Computed values

Within r²SCAN+rVV10, HfGe2MoTe3O2F16 [C2] is found to have a crystal density of 4.96 g/cm^3, a ΔE vs. competing phases of 39 meV/atom and a crystal binding energy relative to isolated atoms of 4.47 eV atom⁻¹.
orthorhombic BaRh [Pnma] was studied in r2SCAN, where its DOS at the Fermi level equals 0.45 per eV per atom.
Within r2SCAN, Rb2Al2Sb2O7 [P-3m1] is found to have an electron band mass of 0.75 m_e.
Within r2SCAN, monoclinic Cu$_{2}$SnS$_{3}$ [Cc] is found to have a pressure derivative of the highest mode frequency of 6.0 cm-1/GPa, a Grüneisen parameter of the highest-frequency mode of 1.26, a minimum mode Grüneisen parameter γ$_{min}$ (ω ≥ 50 cm-1) of -1.2 and a bulk modulus of 75 GPa.
Within r2SCAN, pseudobrookite-type MgTi$_{2}$O$_{5}$ is found to have a computed bandgap of 3.26 eV. In experiments on it, the band gap is 3.6 eV (298 K).
a Ti$_{5}$Ge$_{3}$ contact to InAlAs$_{2}$(110) was studied in r2SCAN, where its interfacial energy per unit area (γ$_{int}$) equals 0.74 J/m².
hexagonal Rb$_{3}$V$_{2}$Br$_{9}$ [P6$_{3}$/mmc] was studied in r²SCAN+U+rVV10, where its heat capacity per unit mass at constant volume and 298 K equals 0.314 J/g·K.
Cu2Ag7 [C2/m] was studied in r2SCAN, where its d$_{NN}$(Cu–Cu) equals 2.47 Å, its nearest-neighbour bond length d(Cu–Ag) equals 2.67 Å and its d$_{NN}$(Ag–Ag) equals 2.88 Å.
rhombohedral Al$_{7}$P$_{2}$Bi$_{3}$Sb$_{2}$ [R3m] was studied in PET-MAD-S 1.6 (machine-learned potential), where its min. optical phonon freq. at Γ (imag. as negative) equals 27.96 cm^-1.
monoclinic RbCu$_{2}$ICl$_{2}$ [P2$_{1}$/m] was studied in r²SCAN+rVV10, where its computed bandgap equals 2.45 eV.
Ba3LaTc2O9 [P63/mmc] was studied in r2SCAN, where its V/N equals 15.5 Å3/atom.
monoclinic Na$_{2}$RuH$_{2}$F$_{8}$ [C2/m] was studied in r2SCAN, where its hull distance equals 0.0 meV/atom, its crystal binding energy relative to isolated atoms equals 3.82 eV atom⁻¹ and its crystal density equals 3.39 g/cm^3.
Within r2SCAN, perovskite SrHfS$_{3}$ is found to have a 11 component of the elastic stiffness tensor in Voigt notation of 73.1 GPa, a 12 component of the elastic stiffness tensor in Voigt notation of 36.5 GPa, a 13 component of the elastic stiffness tensor in Voigt notation of 44.9 GPa, a 22 component of the elastic stiffness tensor in Voigt notation of 139 GPa, a 23 component of the elastic stiffness tensor in Voigt notation of 30.5 GPa and a 33 component of the elastic stiffness tensor in Voigt notation of 103 GPa.
Within r2SCAN, BiGaSe3 [P21/m] is found to have an E$_{form}$ of -0.53 eV atom⁻¹.
Within r2SCAN, monoclinic MgAgInTe$_{3}$ [Cm] (on the lattice of MgAgGaTe3) is found to have a computed bandgap of 0.95 eV.
orthorhombic Ag$_{3}$Sn [Imm2] was studied in r2SCAN, where its resistivity ρ at 300 K equals 9.3 μΩ cm. When Ag3Sn (Cu3Ti type (oP8), Pmmn) is measured, the resistivity is 12.5 μΩ cm.